First-principles data

At the DFT-r2SCAN level, KAu3Sn3 (Pmmn) shows a bulk modulus of 60 GPa.
At the DFT-r2SCAN level, Sr5Mg4In (P4/mmm) shows a bulk modulus of 22 GPa.
At the DFT-r2SCAN level, MgPd3Al3 (R-3m) shows a bulk modulus of 127 GPa.
According to DFT-r2SCAN, CdAlSbS (Pca2_1) has a bulk modulus of 54 GPa.
According to DFT-PBEsol, HgCdZnSe3 (Imm2) has a bulk modulus of 56 GPa.
According to DFT-r2SCAN, SrNdCuS3 (Pnma) has a bulk modulus of 56 GPa.
According to DFT-r2SCAN, DyNiSi (Pnma) has a bulk modulus of 118 GPa.
At the DFT-r2SCAN level, SnGeF6 (C2/m) shows a bulk modulus of 28 GPa.
At the r²SCAN+U level, Na3Cu3O4 (C2/m) shows a bulk modulus of 73 GPa.
At the SevenNet-l3i5 (machine-learned potential) level, V2PdSi2 (P4/mbm) shows a bulk modulus of 185 GPa.
At the DFT-r2SCAN level, TiP2 (titanium diphosphide) (Pnma) shows a bulk modulus of 137 GPa.
According to DFT-PBEsol, LiLaPtSn (F-43m) has a bulk modulus of 92 GPa.
At the DFT-r2SCAN level, BaCr6S8 (R-3) shows a bulk modulus of 56 GPa.
At the r²SCAN+U level, orthorhombic neodymium orthoferrite shows a bulk modulus of 184 GPa.
According to DFT-r2SCAN, Ti2PdCu2 (P4/nmm) has a bulk modulus of 158 GPa.
According to DFT-r2SCAN, MgPd2Zn (P4/mmm) has a bulk modulus of 127 GPa.
According to DFT-r2SCAN, BaZnGeO4 (P63) has a bulk modulus of 77 GPa.
According to PET-MAD-S 1.6 (machine-learned potential), V4AlInC2 (P-3m1) ((2,2) superlattice) has a bulk modulus of 147 GPa.
According to DFT-r2SCAN, Hf4RuIr3 (I4/mmm) has a bulk modulus of 197 GPa.
At the DFT-r2SCAN level, CuAlSnS4 (Imma) shows a bulk modulus of 87 GPa.
According to DFT-r2SCAN, Ca6Ga2O (P2_1/c) has a bulk modulus of 30 GPa.
At the r²SCAN+rVV10 level, Sr2YS3 (P-3m1) shows a bulk modulus of 69 GPa.
At the DFT-r2SCAN level, Ti8N7 (Fm-3m) shows a bulk modulus of 264 GPa.
According to DFT-r2SCAN, LaNiRhSi2 (P4/nmm) has a bulk modulus of 139 GPa.